Calculated properties

[WC] Ti2HfB6 (R-3m) (remark: doubtful: it includes the strain energy of another functional's geometry): formation energy referenced to the P6/mmm phases of TiB2 and HfB2 = 20.87 meV/atom